Compound & Symmetry & System & Theory & Remark & Result \\
\hline
CaRh2Ge2 (calcium rhodium germanide) & P4/nmm & (100) surface, 4.2 Å thick layer & HSE & - & WF 3.93 eV \\
MgRu2O6 & P42/mnm & - & r2SCAN shifted to the HSE06 gap & - & refractive index extrapolated to infinite wavelength 3.27; electronic dielectric constant 10.7; index of refraction n for 589 nm light 3.88; Δn (long-wavelength limit) 0.319; birefringence Δn at 589 nm 1.469; direct absorption onset at α = 1 μm⁻¹ 1.50 eV \\
CoBe8Ga & R3m & - & GGA-PBEsol & - & G-modulus 89 GPa; Young's modulus of elasticity 219 GPa \\
intermetallic Y2Rh & Fm-3m & - & r²SCAN & doubtful: this method may have relaxed the cell to another structure than the given one & lowest zone-center optical phonon frequency (negative if imaginary) 111.0 cm-1 \\